B4 Hf1 Zr1 (#47) by SevenNet-l3i5 (machine-learned potential) → conventional cell volume 61.00 Å³, number of formula units Z 1
Ir2 Ni6 Pd1 Ru3 (#25) by DFT-HSE06 → conventional cell volume 146.4 Å³, number of formula units Z 1
Ga1 Li1 N1 (#164) by DFT-HSE06 → unit-cell volume 63.48 Å³, number of formula units Z 2, volume per atom 10.58 Å³
Li32 O64 Si1 Ta31 (#8) by DFT-r2SCAN → volume of the conventional unit cell 2429 Å³, number of formula units Z 2, volume per atom 9.490 Å³
In4PAsSb2 (P-4m2) by SCAN+rVV10 → cell volume V 243.0 Å³, number of formula units Z 1, volume per atom 30.38 Å³
F3 In1 Tl1 (#139) by PET-OMAD-S (machine-learned potential) → volume of the unit cell (20 atoms) 370.9 Å³, volume per atom 18.54 Å³
BiO2 (C2/c) by r2SCAN+rVV10 → unit cell volume (24 atoms) 335.8 Å³, volume per atom 13.99 Å³
Bi1 C8 Pb1 (#47) by r2SCAN+rVV10 → unit-cell volume (Z = 1) 155.9 Å³